Calculated properties

formula; space group; theory; volume of the conventional unit cell (Z = 2) [Å³]; volume per atom [Å³]
Ge₂Sb₂Se₅; Cm; DFT-PBEsol; 452.8; 25.16